HfTiO4 (hafnium titanium oxide) [I-4m2] was studied in PBE, where its unit cell volume (12 atoms) equals 155.2 Å³ and its volume per atom equals 12.93 Å³.
Cs2CuAuBr6 [I4/mmm] was studied in r²SCAN+rVV10, where its unit cell volume (20 atoms) equals 627.8 Å³.